Simulation summary

Li3AlH6 [R-3] by AFQMC on cohesion (against r2SCAN) -> AFQMC correction to the cohesive energy 0.05 eV atom⁻¹